DFT results

DFT (PBEsol) gives NaSn (P4/mmm) a conventional cell volume (2 atoms) of 50.37 Å³ and a volume per atom of 25.19 Å³.
PET-OMAD-S (machine-learned potential) gives HfTlAlP₂ (P4̄m2) a conventional cell volume (Z = 1) of 121.6 Å³.
r2SCAN+rVV10 predicts that FeSc₂TaS₆ (R3) has a conventional cell volume (hexagonal axes, Z = 3) of 579.3 Å³.
DFT (r2SCAN) predicts that ordered Ir₂ZnGa₀.₅Al₀.₅ (P4/mmm) has a conventional cell volume (8 atoms) of 108.2 Å³.
BEEF-vdW gives WMo2STe4Se (Cm) a conventional cell volume of 462.8 Å³ and a number of atoms in the cell of 18.
optB88-vdW gives C15 HfZn2 (Fd-3m) a conventional cell volume (24 atoms) of 391.9 Å³.
DFT (r2SCAN) gives Mg2Cd5STe6 (R3m) a conventional cell volume (hexagonal axes, 42 atoms) of 1396 Å³.
DFT (r2SCAN) gives Hf₃ZrGeSi (C2) a conventional cell volume of 228.9 Å³ and a number of formula units Z of 2.
r2SCAN+rVV10 gives Cs₆GaBi₃ (P2₁/m) a conventional cell volume of 909.4 Å³ and a number of atoms in the cell of 20.
DFT (r2SCAN) gives NiGa₂ZrN₄ (R3̄m) a conventional cell volume (hexagonal axes, 24 atoms) of 274.3 Å³ and a volume per atom of 11.43 Å³.
PET-OMat-S (machine-learned potential) predicts that ordered Hf₀.₅Zr₀.₅GeO₄ (I4̄m2) has a conventional cell volume of 286.9 Å³ and a number of atoms in the cell of 24.
AM05 gives AgCuAl (P3m1) a conventional cell volume of 43.57 Å³, a number of atoms in the cell of 3 and a volume per atom of 14.52 Å³.
DFT (r2SCAN) gives CsKAcBiTe₄ (P2/m) a conventional cell volume of 341.7 Å³ and a number of formula units Z of 1.
HISS+SOC gives CaPbSO6 (P312) a conventional cell volume (9 atoms) of 108.7 Å³.
DFT (r2SCAN) gives Ti2Os3Si (P63/mmc) a conventional cell volume (Z = 2) of 179.2 Å³.
hybrid DFT (HSE06) predicts that Cr3Mo3Ge2 (R32) has a conventional cell volume (hexagonal axes, Z = 3) of 317.9 Å³ and a volume per atom of 13.25 Å³.
DFT (r2SCAN) predicts that Hf₃NbN₅ (Cm) has a conventional cell volume of 219.6 Å³ and a number of formula units Z of 2.
MACE-MPA-0 (machine-learned potential) predicts that BiCu3S3 (R-3) has a conventional cell volume (hexagonal axes) of 805.5 Å³ and a number of atoms in the cell of 42.
r2SCAN+rVV10 predicts that Rb2Tl2PdSn2Te9 (Fmmm) has a conventional cell volume of 2172 Å³ and a number of formula units Z of 4.
CHGNet 0.3.0 (machine-learned potential) gives BaSrCrO₃ (Imm2) (remark: not the ground state; doubtful: it relaxed to a cell whose proportions differ from the given one's by over 8%) a conventional cell volume of 200.1 Å³ and a number of atoms in the cell of 12.
DFT (PBEsol) gives LaAuAl₃Ga₃ (P4mm) a conventional cell volume of 157.0 Å³ and a number of atoms in the cell of 8.
DFT (r2SCAN) gives Ti2Ta3Mo4 (P-3m1) a conventional cell volume (Z = 1) of 148.2 Å³.
r2SCAN+rVV10 predicts that AsS₂ (C2/m) has a conventional cell volume (24 atoms) of 516.5 Å³.
PET-OMAD-S (machine-learned potential) predicts that In₄B₂As₅P (P1) has a conventional cell volume of 264.4 Å³, a number of formula units Z of 1 and a volume per atom of 22.03 Å³.
DFT (r2SCAN) gives NaIrO₂ (R3̄m) a conventional cell volume (hexagonal axes) of 133.0 Å³, a number of formula units Z of 3 and a volume per atom of 11.08 Å³.
DFT (PBEsol) predicts that BaCO₃ (R3m) has a conventional cell volume (hexagonal axes, 15 atoms) of 221.2 Å³ and a volume per atom of 14.75 Å³.
DFT (PBE) predicts that V₄O₇ (R3m) has a conventional cell volume (hexagonal axes, 33 atoms) of 415.1 Å³.
DFT (r2SCAN) predicts that Sc4Ni2InSi4 (C2/m) has a conventional cell volume (22 atoms) of 362.3 Å³ and a volume per atom of 16.47 Å³.
DFT (PBE) predicts that Ag₂Al₃ (P3̄m1) has a conventional cell volume of 91.13 Å³ and a number of atoms in the cell of 5.
DFT (r2SCAN) predicts that Ba₅SrIn₃ (P6₃/mcm) has a conventional cell volume (18 atoms) of 763.7 Å³ and a volume per atom of 42.43 Å³.
OFR2 gives Ta₂CO (P3̄m1) a conventional cell volume of 89.95 Å³ and a number of atoms in the cell of 8.
DFT (PBE) gives LiMoN₂ (R3m) a conventional cell volume (hexagonal axes) of 116.9 Å³ and a number of atoms in the cell of 12.